* TlIn2GaTe4 [I222]: r2SCAN meta-GGA volume of the unit cell (Z = 2) 521.4 Å³
* D022 MoNi3 [I4/mmm]: r2SCAN meta-GGA volume of the unit cell (8 atoms) 92.48 Å³
* BaCaTe4 [P4/nbm]: r2SCAN meta-GGA volume of the unit cell 424.6 Å³, number of formula units Z 2
* K4ZnP2 [R-3m]: CHGNet 0.3.0 (machine-learned potential) volume of the unit cell (hexagonal axes) 709.8 Å³, number of formula units Z 3, volume per atom 33.80 Å³
* Hf6C2N5 [R-3m]: r2SCAN meta-GGA volume of the unit cell (hexagonal axes, 39 atoms) 477.0 Å³, volume per atom 12.23 Å³
* AlGaH6 [Imma]: PET-OMAD-S (machine-learned potential) volume of the unit cell 386.6 Å³, number of atoms in the cell 32, volume per atom 12.08 Å³
* Nb3Si5C8 [P3m1]: SevenNet-l3i5 (machine-learned potential) volume of the unit cell (16 atoms) 189.8 Å³
* Li6PO5Br [F-43m]: DFT (PBEsol) volume of the unit cell 566.1 Å³, number of atoms in the cell 52, volume per atom 10.89 Å³
* Ca2SnO4 [Pnma]: MACE-MPA-0 (machine-learned potential) volume of the unit cell 449.0 Å³, number of atoms in the cell 28, volume per atom 16.04 Å³
* BaB2PbO6 [R-3]: B1WC volume of the unit cell (hexagonal axes, 30 atoms) 401.8 Å³
* TiHfS4 [P-3m1]: PBE+D3(BJ) volume of the unit cell (6 atoms) 119.1 Å³
* MgY2 [Cmcm]: r²SCAN+D3(BJ)-ATM volume of the unit cell (12 atoms) 348.4 Å³
* Ti3Nb3Al2C4 [P-3m1]: PET-OMat-S (machine-learned potential) volume of the unit cell (12 atoms) 159.2 Å³
* YTa3Se6 [P6322]: r2SCAN meta-GGA volume of the unit cell (Z = 2) 452.8 Å³
* Sr2MnScO6 [Fm-3m]: r2SCAN meta-GGA volume of the unit cell 485.6 Å³, number of atoms in the cell 40
* ZrTaCl6 [Fm-3m]: SevenNet-0 (machine-learned potential) volume of the unit cell 968.5 Å³, number of atoms in the cell 32, volume per atom 30.27 Å³
* LaY5Bi6 [C2/m]: PET-OMAD-S (machine-learned potential) volume of the unit cell (Z = 2) 750.3 Å³
* Co5Si [P-3m1]: r2SCAN meta-GGA volume of the unit cell (Z = 1) 65.16 Å³
* Mg8Fe2O11 [P-1]: r2SCAN meta-GGA volume of the unit cell (21 atoms) 203.9 Å³
* La15Ni8O32 [Cm]: r²SCAN+U volume of the unit cell 1488 Å³, number of atoms in the cell 110, volume per atom 13.53 Å³
* NiIn2Te4 [P-3m1]: r²SCAN+rVV10 volume of the unit cell 219.9 Å³, number of formula units Z 1
* YTaO4 [I-4m2]: MACE-MPA-0 (machine-learned potential) volume of the unit cell (12 atoms) 182.0 Å³, volume per atom 15.17 Å³
* Y6Zn4InGa [C2/m]: DFT (PBEsol) volume of the unit cell 540.5 Å³, number of formula units Z 2, volume per atom 22.52 Å³
* Ta3MoGa2C2 [P3m1]: DFT-LDA volume of the unit cell 108.4 Å³, number of formula units Z 1, volume per atom 13.55 Å³
* Pd2GeIn [C222]: r2SCAN meta-GGA volume of the unit cell (8 atoms) 139.5 Å³
* Ca6ZrSe8 [Fm-3m]: PET-OMat-S (machine-learned potential) volume of the unit cell (Z = 4) 1661 Å³, volume per atom 27.68 Å³
* CrB-type ZrSi: r2SCAN meta-GGA volume of the unit cell 140.9 Å³, number of formula units Z 4
* CaCoPt2Ga4 [R-3m]: SevenNet-0 (machine-learned potential) volume of the unit cell (hexagonal axes) 405.8 Å³, number of formula units Z 3
* Sr2CdH6 [I4/mmm]: SCAN+rVV10 volume of the unit cell (Z = 2) 228.4 Å³, volume per atom 12.69 Å³
* LuVO3 perovskite: CHGNet 0.3.0 (machine-learned potential) volume of the unit cell (20 atoms) 224.9 Å³
* Pt2Al9 [P21/c]: DFT (PBEsol) volume of the unit cell 358.6 Å³, number of formula units Z 2, volume per atom 16.30 Å³
* Li2RaGeSe4 [I-42m]: DFT (PBEsol) volume of the unit cell 415.6 Å³, number of formula units Z 2